Computed values

Ag2Ni3F8 (C2/m) | r²SCAN+U | principal EFG component Vzz at the Ag site -4.08 ×10²¹ V/m² | ηQ(Ag) 0.36
Ag2ZnSiSe4 (Pmn21) | PBEsol | formation energy -0.3 eV atom⁻¹
BaW2TeO9 (P21), K dopant on a Ba site (K_{Ba}) | r²SCAN with HSE06 band edges | zero-phonon line for electron capture in charge state 0 3.64 eV | lattice reorganization energy λ (e⁻ capture, initial q = 0) 1.69 eV | average phonon energy for electron capture in charge state 0 54 meV | lower bound on the electron–phonon coupling strength (Huang–Rhys S) for electron capture at defect charge 0 31.0 | configuration-coordinate crossing-point barrier for electron capture by the 0 charge state 0.57 eV | free-to-bound emission peak (radiative electron capture, initial q = 0) 1.95 eV
Au3In2 (P-3m1) | r2SCAN | N(EF) including spin-orbit coupling 0.26 per eV per atom